MoBaCl6 (R-3) was studied in r²SCAN+U+rVV10, where its in-plane (ab) electron effective mass equals 1.6 mₑ and its m_e*[001] equals 1.3 mₑ.